Computed values

1. FrCsPb$_2$F$_6$ in No. 225: PET-MAD-S 1.6 (machine-learned potential) volume of the conventional unit cell 907.1 Å³, number of formula units Z 4
2. BaMo(PO$_4$)$_2$ in No. 2: r²SCAN+U cell volume 170.5 Å³, number of atoms in the cell 12
3. Zr$_6$C$_3$O$_2$ in No. 12: DFT (r2SCAN) unit-cell volume 303.2 Å³, number of atoms in the cell 22
4. In$_3$Ga$_2$N$_5$ in No. 119: DFT (r2SCAN) unit cell volume 275.8 Å³, number of formula units Z 2
5. AlSe in No. 194: DFT (LDA) cell volume 79.73 Å³, number of atoms in the cell 4
6. NaWBr$_6$ in No. 15: r²SCAN+U+rVV10 volume of the conventional unit cell 961.6 Å³, number of formula units Z 4
7. LaY$_4$Te$_5$ in No. 71: r²SCAN+rVV10 cell volume V 597.6 Å³, number of atoms in the cell 20
8. La$_2$YScS$_6$ in No. 14: DFT (r2SCAN) conventional cell volume 482.2 Å³, number of formula units Z 2